Simulation summary

1. orthorhombic FeIn2SbO7 (space group Imma): r²SCAN+U and HSE06 frequency of the most intense IR-active phonon 398 cm^-1, integrated intensity of the strongest infrared absorption band 1200 km/mol, total intensity of the IR-active modes 8967 km/mol, highest polar LO phonon frequency 864 cm^-1
2. La5Ru2Ir (space group I4/mcm): DFT-r2SCAN R(450 nm) 57 %, R(550 nm) 61 %, R(633 nm) 61 %, R(650 nm) 62 %
3. tetragonal ScCo2Ga (space group P4/mmm): DFT-r2SCAN plasma frequency 0.75 eV, vF,rms 2.80 ×10⁵ m/s, ρλ 276 ×10⁻¹⁶ Ω m², minimum unscreened plasma frequency 0.75 eV, ωp,max 0.77 eV, product of bulk resistivity and mean free path (ρ0λ) along the optimal axis 256 ×10⁻¹⁶ Ω m²
4. monoclinic RbLiScBr5 (space group C2/c): r²SCAN+rVV10 mean Rb Bader volume 29.1 Å^3, mean Li Bader volume 3.9 Å^3, mean Sc Bader volume 10.4 Å^3, mean Br Bader volume 41.2 Å^3
5. olivine-type Ca2SiS4: DFT-r2SCAN low-frequency dielectric constant 7.8
6. cubic Ca2Ta2O6F (space group Fd-3m): DFT-r2SCAN solar energy absorption of an opaque layer 87 %, visible transmittance T_vis at a film thickness of 10 nm 95 %, average interband contribution to Im(ε) in the 800–2500 nm range 2.2
7. orthorhombic Ti2MnCo3Sb3 (space group Imm2): DFT-r2SCAN calculated density 7.63 g cm⁻³, energy relative to the most stable decomposition products 46 meV/atom, cohesive energy of the solid 4.28 eV atom⁻¹, electronic DOS g(EF) 0.38 per eV per atom
8. trigonal Ce2N2Se (space group P-3m1): DFT-HSE06 high-frequency relative permittivity 9.64, optical index n 3.10, double refraction 0.067, below-gap reflectance 0.263, electronic polarizability 16.5 Å³ per formula unit
9. BeS(110)/Ge(110) junction: r²SCAN+rVV10 work of separation (WoS) 0.744 J m⁻², shortest distance across the interface 2.31 Å, potential step due to the interface dipole 0.134 eV
10. hexagonal Co12NiPd3 (space group P-6m2): PET-OMat-S (machine-learned potential) Debye characteristic temperature from elastic data 434.3 K
11. B20-type MnGe, under biaxial strain of -1% in the (111) plane: PBEsol+DMFT largest long-lived d-shell local moment in the paramagnetic state 1.246 μB, largest instantaneous d-shell moment m_inst 2.273 μB, effective mass enhancement 2.605
12. La3CuSiS7 (space group P63): DFT-r2SCAN shortest Si–S bond length 2.10 Å, shortest Cu–S bond length 2.25 Å, shortest La–S bond length 2.88 Å
13. Sr2BiInO6 (space group P21/c): DFT-r2SCAN average on-site force constant of Sr 111 N/m, average on-site force constant of Bi 469 N/m, average on-site force constant of In 255 N/m, average on-site force constant of O 152 N/m
14. AgCuF6 (space group P312), +3.6% shear strain between [11-20] and [1-100]: r²SCAN+D4 largest on-site spin moment 1.060 μB, strain energy per atom 1.380 meV/atom, stress in shear 1.048 GPa
15. cubic Y2AuPd (space group Fm-3m), lattice parameters set to Y2RhPd values: HSEsol mean density of states in a window of roughly ±0.2 eV centred on EF 0.515 states/eV per atom, mean carrier speed at the Fermi energy 7.256 10⁵ m/s
16. tetragonal SrCa4Mg (space group P4/mmm): DFT-r2SCAN (remark: metallic, and in good metals electrons carry most of the heat) Wiedemann–Franz estimate of κe at room temperature 48 W/(m·K), Pugh's ratio B/G 1.79, longitudinal sound velocity vL 4.21 km s⁻¹, vt 2.38 km s⁻¹, mean acoustic wave velocity 2.65 km s⁻¹, Debye temperature 228 K, lower limit of lattice thermal conductivity 0.42 W/(m·K)